Calculated properties

Q: What does r2SCAN with HSE06 band edges give for Mg on Al's site in ScAlO3 perovskite (Pnma) (remark: further charges may be stable)?
A: The ZPL of the conduction-band-to-defect transition (initial charge state 0) is 5.73 eV, the lattice relaxation energy for electron capture by the 0 charge state is 1.34 eV, the mean phonon energy ħω for electron capture at q = 0 is 62 meV, the lower limit of the Huang-Rhys parameter for electron capture at q = 0 is 21.7, the classical energy barrier to non-radiative electron capture by the defect in charge state 0 is 3.57 eV and the Eem (radiative e⁻ capture, initial charge 0) is 4.38 eV.

Q: What does DFT-HSE06 give for a sodium interstitial (Na_i) in diamond (carbon) (remark: further charges may be stable)?
A: The zero-phonon transition energy for hole capture by the q = 0 defect is 3.91 eV, the relaxation energy for hole capture in charge state 0 is 1.28 eV, the average phonon energy ⟨ħω⟩ for hole trapping at a defect of charge 0 is 58 meV, the lower bound on the electron–phonon coupling strength (Huang–Rhys S) for hole capture at defect charge 0 is 22.3, the classical activation barrier to radiationless hole capture at a centre of charge 0 is 1.34 eV and the peak emission energy Eem for hole capture at charge 0 (if radiative) is 2.62 eV.

Task: estimate the r2SCAN with HSE06 band edges result for Li on Ca's site in CaSeO4 (I41/a).
Answer: ZPL of the conduction-band-to-defect transition (initial charge state 0) 4.28 eV, lattice relaxation energy for electron capture by the 0 charge state 1.38 eV, mean phonon energy ħω for electron capture at q = 0 63 meV, lower limit of the Huang-Rhys parameter for electron capture at q = 0 21.9, classical energy barrier to non-radiative electron capture by the defect in charge state 0 1.53 eV and Eem (radiative e⁻ capture, initial charge 0) 2.90 eV

Q: What does r2SCAN+rVV10 with HSE06 band edges give for Mg on Ga's site in InGaS3 (Cmc21) (remark: further charges may be stable)?
A: The ZPL of the conduction-band-to-defect transition (initial charge state 0) is 2.16 eV, the lattice relaxation energy for electron capture by the 0 charge state is 0.52 eV, the mean phonon energy ħω for electron capture at q = 0 is 27 meV, the lower limit of the Huang-Rhys parameter for electron capture at q = 0 is 19.5, the classical energy barrier to non-radiative electron capture by the defect in charge state 0 is 1.31 eV and the Eem (radiative e⁻ capture, initial charge 0) is 1.64 eV.

Task: estimate the r2SCAN with HSE06 band edges result for oxygen-site carbon (C_O) in γ-tantalum oxide nitride (Wyckoff site 4i, x = 0.36, y = 0, z = 0.79) (remark: further charges may be stable).
Answer: zero-phonon transition energy for hole capture by the q = -2 defect 1.73 eV, relaxation energy for hole capture in charge state -2 0.74 eV, average phonon energy ⟨ħω⟩ for hole trapping at a defect of charge -2 56 meV, lower bound on the electron–phonon coupling strength (Huang–Rhys S) for hole capture at defect charge -2 13.3, classical activation barrier to radiationless hole capture at a centre of charge -2 0.33 eV and peak emission energy Eem for hole capture at charge -2 (if radiative) 0.99 eV

Task: estimate the r2SCAN with HSE06 band edges result for arsenic-site oxygen (O_As) in CdAl4As4Se (R3m) (Wyckoff position 3a (0, 0, 0.05)).
Answer: ZPL of the conduction-band-to-defect transition (initial charge state 0) 1.28 eV, lattice relaxation energy for electron capture by the 0 charge state 0.93 eV, mean phonon energy ħω for electron capture at q = 0 17 meV, lower limit of the Huang-Rhys parameter for electron capture at q = 0 56.1 and classical energy barrier to non-radiative electron capture by the defect in charge state 0 0.03 eV

Q: What does r2SCAN with HSE06 band edges give for Ca on Na's site in O3-NaRhO2 (R-3m) (remark: further charges may be stable)?
A: The zero-phonon transition energy for hole capture by the q = 0 defect is 2.49 eV, the relaxation energy for hole capture in charge state 0 is 0.80 eV, the average phonon energy ⟨ħω⟩ for hole trapping at a defect of charge 0 is 52 meV, the lower bound on the electron–phonon coupling strength (Huang–Rhys S) for hole capture at defect charge 0 is 15.5, the classical activation barrier to radiationless hole capture at a centre of charge 0 is 0.89 eV and the peak emission energy Eem for hole capture at charge 0 (if radiative) is 1.69 eV.

Task: estimate the r2SCAN with HSE06 band edges result for oxygen-site fluorine (F_O) in AgZnVO4 (I-4).
Answer: zero-phonon transition energy for hole capture by the q = 0 defect 2.59 eV, relaxation energy for hole capture in charge state 0 0.78 eV, average phonon energy ⟨ħω⟩ for hole trapping at a defect of charge 0 78 meV, peak emission energy Eem for hole capture at charge 0 (if radiative) 1.80 eV and full width at half maximum of the emission band at 300 K for hole capture at charge 0 0.61 eV